DFT results

| formula | space group | theory | volume of the conventional unit cell (36 atoms) [Å³] | volume per atom [Å³] |
|---|---|---|---|---|
| Rb2Ni2CoS4 | Fmmm | r²SCAN | 805.0 | 22.36 |